Computed values

According to DFT-r2SCAN, PdAu2Bi (P4/mmm) has a theoretical E_g of 0.0 eV.
According to DFT-HSE06, Li6MgI8 (Fm-3m) has a theoretical E_g of 4.5 eV.
According to HLE16, Sr2AuN (R-3m) has a theoretical E_g of 1.4 eV.
At the DFT-HSE06 level, Cs3Na2LaCl9 (P-3m1) shows a theoretical E_g of 0.0 eV.